| crystal | space group | case | functional | remark | result |
|---|---|---|---|---|---|
| La2ZnPdO6 | P21/c | O vacancy, site 4e at 0.34 0.21 0.05 | HSE | further charges may be stable | transition level above valence band (+2/+1) 0.73 eV; transition level below conduction band (+2/+1) 2.21 eV; transition level above valence band (+1/0) 1.44 eV; transition level below conduction band (+1/0) 1.50 eV |
| monoclinic Bi2Te3 | C2/m | Bi_{Te}, site multiplicity 4, Wyckoff letter i, coordinates 0.43, 0, 0.14 | r2SCAN+rVV10 with HSE06 band edges | - | transition level above valence band (+1/0) 0.54 eV; transition level below conduction band (+1/0) 0.00 eV |
| BeSnP2 | I-42d | Pr on Sn's site | r2SCAN with HSE06 band edges | further charges may be stable; 4f levels left out | transition level above valence band (0/-1) 0.30 eV; transition level below conduction band (0/-1) 1.34 eV |
| Sr6Y2Ga4O15 | C2 | Eu on Y's site | HSE | - | transition level above valence band (+1/0) 0.09 eV; transition level below conduction band (+1/0) 5.14 eV; transition level above valence band (0/-1) 4.47 eV; transition level below conduction band (0/-1) 0.76 eV |
| InGeTe3 | P-31m | Sb on Te's site | HSE | - | transition level above valence band (+3/+1) 0.22 eV; transition level below conduction band (+3/+1) 0.83 eV; transition level above valence band (+1/-1) 0.52 eV; transition level below conduction band (+1/-1) 0.53 eV |
| hexagonal La3CuSiSe7 | P63 | Cu_{Si} | r2SCAN+rVV10 with HSE06 band edges | further charges may be stable | transition level above valence band (-2/-3) 1.40 eV; transition level below conduction band (-2/-3) 0.88 eV |
| orthorhombic Sr2MgAs2 | Cmc21 | Fe_{Mg} | r2SCAN+rVV10 with HSE06 band edges | - | transition level above valence band (+1/0) 0.60 eV; transition level below conduction band (+1/0) 1.25 eV; transition level above valence band (0/-1) 1.44 eV; transition level below conduction band (0/-1) 0.41 eV |
| Bi3InO6 | R-3 | F on O's site, site 18f at 0.06 0.2 0.39 | HSE | - | transition level above valence band (+1/-1) 2.71 eV; transition level below conduction band (+1/-1) 0.67 eV |
| α-Al2O3 | R-3c | Ru_{i} | HSE | further charges may be stable | transition level above valence band (+3/+2) 1.70 eV; transition level below conduction band (+3/+2) 6.40 eV; transition level above valence band (+2/+1) 5.42 eV; transition level below conduction band (+2/+1) 2.67 eV |
| 2H-MoS2 | P63/mmc | Se on S's site next to a vacancy of S | r²SCAN | Se_S–v_S(-1) has its parts in two layers; at or just beyond a band edge in HSE06 | transition level above valence band (-1/-2) 1.24 eV |
| monoclinic Ta2O5 | Cm | V_{O}, crystallographic site 2a located at 0.32, 0, 0.16 | HSE | further charges may be stable | transition level above valence band (+2/0) 3.88 eV; transition level below conduction band (+2/0) 0.76 eV |
| rhombohedral Li7TaO6 | R3 | F_{O}, on the 9b lattice site at 0.05, 0.68, 0.09 | HSE | - | transition level above valence band (+1/0) 5.17 eV; transition level below conduction band (+1/0) 0.93 eV |